DFT results

| Compound | Symmetry | Functional | Result |
|---|---|---|---|
| LaSc3N4 | Cmmm | DFT (PBE) | unit cell volume 213.1 Å³; number of formula units Z 2 |
| Cs2NaP | P63/mmc | BLYP+D3(BJ) | conventional cell volume (Z = 2) 295.0 Å³ |
| ScPt5As | No. 123 | DFT (PBEsol) | unit cell volume (7 atoms) 111.5 Å³ |
| lead-tin yellow type I | No. 55 | r2SCAN+rVV10 | conventional cell volume (Z = 4) 479.6 Å³ |
| RbAgFeF6 | No. 119 | HSE06 hybrid DFT | cell volume 298.1 Å³; number of formula units Z 2; volume per atom 16.56 Å³ |
| TaSbO4F2 | No. 74 | r2SCAN meta-GGA | conventional cell volume (32 atoms) 575.0 Å³ |
| RbLi3BeO3 | No. 39 | r2SCAN meta-GGA | unit cell volume 346.6 Å³; number of formula units Z 4 |
| barium nickel tantalate | No. 164 | r2SCAN meta-GGA | unit cell volume (Z = 1) 203.4 Å³ |